Sn₄InTe₅ (R3̄m, #166) by r2SCAN+rVV10 -> bulk modulus 47 GPa
AlCo₈Zr₃ (R3m, #160) by r²SCAN -> electrons per atom (filled shells, Zr 4d) 3.2, band centre from the Fermi level (filled shells, Zr 4d) -2.69 eV, electrons per atom (filled shells, Co 3d) 7.8, band centre from the Fermi level (filled shells, Co 3d) -2.47 eV, electrons per atom (filled shells, Al 3p) 2.6, band centre from the Fermi level (filled shells, Al 3p) -3.57 eV
Ta6Mo5Co (Immm), (001) surface, 6.7 Å film by PBEsol -> surface energy 3.2 J/m2
Zn₂CaTeO₆ (R3, #146) by r²SCAN -> shear modulus 56.0 GPa, Young's modulus 148 GPa, Poisson ratio 0.32, density 5.55 g/cm³, hydrostatic bulk modulus 135 GPa, universal anisotropy index 0.65
SiO₂ (I4̄2d, #122), Sb dopant on a Si site, 1 in 16 by r2SCAN+rVV10 -> net spin moment of the cell 1 μB, largest spin moment on one atom 0.156 μB
Ni3Si (P63/mmc) by the RPA on formation and cohesion (on r2SCAN's orbitals) -> cohesive energy by the RPA 4.64 eV per atom, formation energy by the RPA -0.33 eV per atom; vs observed: Ni3Si (L12, Pm-3m): formation enthalpy -148.5 kJ/mol
AlTiSc₂O (P4/mmm, #123) by r²SCAN -> density of states within about 0.2 eV of the Fermi level 0.686 states/eV per atom
Ca4Sn2N (I41/amd), (001) surface, 14.3 Å film by LDA (remark: doubtful: it includes the strain energy of another functional's geometry) -> surface energy 0.7 J/m2